{"formula": "InGa2Al2P5", "sg": "Imm2", "xc": "PET-OMAD-S (machine-learned potential)", "unit-cell volume [Å³]": 424.8, "number of formula units Z": 2}
{"formula": "YMgB4", "sg": "Cmmm", "xc": "r²SCAN", "unit cell volume (24 atoms) [Å³]": 259.2, "volume per atom [Å³]": 10.80}
{"formula": "W2MoS2Se4", "sg": "P3m1", "xc": "GFN1-xTB (tight binding)", "remark": "doubtful: it relaxed to a cell whose proportions differ from the given one's by over 8%", "unit cell volume (9 atoms) [Å³]": 169.2}
{"formula": "ordered GeS0.5Te0.5", "sg": "Cm", "xc": "PET-OMAD-S (machine-learned potential)", "unit cell volume [Å³]": 184.4, "number of atoms in the cell": 8}
{"formula": "La3Se2S", "sg": "P-3m1", "xc": "r2SCAN+rVV10", "unit cell volume (6 atoms) [Å³]": 162.7, "volume per atom [Å³]": 27.11}
{"formula": "Ga4AlSbAs4", "sg": "Cm", "xc": "MACE-MPA-0 (machine-learned potential)", "cell volume (20 atoms) [Å³]": 493.3}
{"formula": "Al3N2As", "sg": "P3m1", "xc": "PET-MAD-S 1.6 (machine-learned potential)", "unit cell volume (6 atoms) [Å³]": 81.78}
{"formula": "CoCuSn4", "sg": "P4/mmm", "xc": "r²SCAN", "unit cell volume (Z = 1) [Å³]": 123.2}
{"formula": "HfCoP", "sg": "Pnma", "xc": "r²SCAN", "unit cell volume (Z = 4) [Å³]": 160.7, "volume per atom [Å³]": 13.39}
{"formula": "A-type Y2O3", "sg": "P-3m1", "xc": "r²SCAN", "unit cell volume [Å³]": 67.66, "number of formula units Z": 1}
{"formula": "NiPd", "sg": "P-6m2", "xc": "GGA-PBEsol", "conventional cell volume [Å³]": 25.50, "number of formula units Z": 1}
{"formula": "NiAgSn2", "sg": "P-3m1", "xc": "r²SCAN", "volume of the conventional unit cell [Å³]": 79.28, "number of formula units Z": 1, "volume per atom [Å³]": 19.82}
{"formula": "La4O4TeSe", "sg": "P4/mmm", "xc": "r²SCAN", "cell volume V (10 atoms) [Å³]": 215.8}
{"formula": "LiScAgSi2", "sg": "I-4m2", "xc": "r²SCAN", "conventional cell volume (10 atoms) [Å³]": 164.4}
{"formula": "tavorite-type Fe(SO4)(OH)", "xc": "r2SCAN+U+rVV10", "volume of the unit cell (Z = 4) [Å³]": 344.6}
{"formula": "SrCu2O2", "sg": "I4_1/amd", "xc": "revTPSS", "unit-cell volume (Z = 4) [Å³]": 288.8}